First-principles data

At the r2SCAN+U level, NaMnSi2O6 clinopyroxene shows a total magnetic moment per formula unit of 4.0 Bohr magnetons.
According to DFT (r2SCAN), NaTcH8 (Amm2) has a total magnetic moment per formula unit of 0.00 μB.